SrTaSbO₆ (space group #149) | HSE | theoretical minimum vertical gap between the valence and conduction bands: 4.90 eV | theoretical energy gap including spin-orbit interaction: 4.78 eV | crystal density: 6.17 g/cc | energy above the lowest-energy combination of other phases: 45 meV per atom
cobalt chromate (space group #63) | r²SCAN+U | theoretical minimum vertical gap between the valence and conduction bands: 1.77 eV
NiTa₂F₁₂ (space group #2) | r²SCAN+U+rVV10 | theoretical minimum vertical gap between the valence and conduction bands: 5.33 eV | theoretical energy gap including spin-orbit interaction: 5.27 eV
tetragonal lead titanate (space group #99) | HSE06, corrected for spin-orbit coupling | theoretical minimum vertical gap between the valence and conduction bands: 3.73 eV
LiYAuGa (space group #216) | HSE | theoretical minimum vertical gap between the valence and conduction bands: 1.41 eV | theoretical energy gap including spin-orbit interaction: 0.46 eV | theoretical lowest direct energy gap with spin–orbit effects: 1.36 eV
hexagonal plutonium trihydride (space group #194) | HSE | theoretical minimum vertical gap between the valence and conduction bands: 1.08 eV
vanadium tetraphosphide (space group #15) | HSE | theoretical minimum vertical gap between the valence and conduction bands: 1.26 eV
CsAgCl₄ (space group #15) | r²SCAN+rVV10 | theoretical minimum vertical gap between the valence and conduction bands: 1.28 eV
Al₃CrO₆ (space group #148) | HSE | theoretical minimum vertical gap between the valence and conduction bands: 5.67 eV | crystal density: 4.34 g/cc | energy above the lowest-energy combination of other phases: 8 meV per atom
Th₂Ir₂O₇ (space group #227) | r²SCAN | theoretical minimum vertical gap between the valence and conduction bands: 1.88 eV
ordered CdTe₀.₂₅S₀.₇₅ (space group #121) | HSE | theoretical minimum vertical gap between the valence and conduction bands: 1.78 eV | theoretical energy gap including spin-orbit interaction: 1.65 eV
ordered BeSe₀.₅S₀.₅ (space group #122) | HSE | theoretical minimum vertical gap between the valence and conduction bands: 3.69 eV | theoretical energy gap including spin-orbit interaction: 3.61 eV
CrP₂O₇ (space group #2) | HSE | theoretical minimum vertical gap between the valence and conduction bands: 4.54 eV
CsPbP (space group P63mc) | HSE | theoretical minimum vertical gap between the valence and conduction bands: 0.98 eV
CaSnVF₆ (space group #163) | r²SCAN+U | theoretical minimum vertical gap between the valence and conduction bands: 2.00 eV | theoretical energy gap including spin-orbit interaction: 1.94 eV
TlCuCdS2 (space group P2/c) | HSE | theoretical minimum vertical gap between the valence and conduction bands: 2.58 eV | theoretical energy gap including spin-orbit interaction: 1.91 eV | theoretical lowest direct energy gap with spin–orbit effects: 2.47 eV
orthorhombic zinc germanium nitride | HSE | theoretical minimum vertical gap between the valence and conduction bands: 3.28 eV | crystal density: 6.06 g/cc; vs observed: band gap = 3.2 eV
Na₂Mn(AsO₄)(CO₃) (space group #11) | HSE | theoretical minimum vertical gap between the valence and conduction bands: 2.60 eV
PbBi2Ta2O9 (space group Cmcm) | r²SCAN | theoretical minimum vertical gap between the valence and conduction bands: 2.84 eV | theoretical energy gap including spin-orbit interaction: 2.33 eV
Rb₄PdO₄ (space group #12) | HSE | theoretical minimum vertical gap between the valence and conduction bands: 1.33 eV
Mg₃Ta₆O₁₁ (space group #164) | r²SCAN | theoretical minimum vertical gap between the valence and conduction bands: 1.10 eV | theoretical energy gap including spin-orbit interaction: 0.51 eV
In₃HfF₉ (space group #9) | HSE | theoretical minimum vertical gap between the valence and conduction bands: 3.19 eV | theoretical energy gap including spin-orbit interaction: 2.99 eV | theoretical lowest direct energy gap with spin–orbit effects: 3.17 eV
Tl₂Y₂US₆ (space group #12) | r²SCAN+rVV10 | theoretical minimum vertical gap between the valence and conduction bands: 0.89 eV | theoretical energy gap including spin-orbit interaction: 0.77 eV
Zn₂SiS₄ (space group #121) | HSE | theoretical minimum vertical gap between the valence and conduction bands: 4.28 eV | crystal density: 3.23 g/cc | energy above the lowest-energy combination of other phases: 18 meV per atom